First-principles data

| Compound | Space group | Case | Functional | Result |
|---|---|---|---|---|
| Mg2TiO4 | P4122 | (001) surface, ending in half a plane of Mg over O, from the bulk band edges | HSE | surface EA 2.03 eV |
| Sc3RuAl3Si2 | P-62m | - | r²SCAN | elastic shear modulus 85.2 GPa; Young's modulus 206 GPa; Poisson coefficient 0.21; mass per unit volume 4.04 g/cc; bulk modulus B 117 GPa; universal elastic anisotropy index 0.18 |
| tetragonal lead gold indium oxide PbAuInO₅ | P4̄c2 | - | r²SCAN+rVV10 | magnetization M 0.00 Bohr magnetons per atom |
| rhombohedral cesium manganese chromium fluoride Cs₂MnCr₃F₁₂ | R3̄m | - | r²SCAN+U | E_f -3.04 eV per atom |
| Bi2SeS2 | R-3m | temperature: 900, carriers: holes, doping: 19 | strained cells' stresses (r²SCAN+rVV10) | longitudinal elastic constant supplied to AMSET 62 GPa |
| CuHg2AlSe4 | I-4 | - | r²SCAN+rVV10 | one-dimensional r.m.s. amplitude of vibration of copper atoms at 0 K 0.055 Å; one-dimensional r.m.s. amplitude of vibration of mercury atoms at 0 K 0.047 Å; one-dimensional r.m.s. amplitude of vibration of aluminum atoms at 0 K 0.053 Å; one-dimensional r.m.s. amplitude of vibration of selenium atoms at 0 K 0.044 Å |
| triclinic magnesium manganese iron sulfide MgMnFeS₃ | P1 | - | r²SCAN+rVV10 | maximum on-site magnetic moment 4.35 μ_B; spontaneous magnetization 0.00 T; absolute spin polarisation at the Fermi level 0.00 %; energy of the lowest non-ferromagnetic order relative to the ferromagnetic state -207 meV per magnetic atom |
| SrPTe3 | P21/c | - | r²SCAN+rVV10 | E_f -0.78 eV per atom |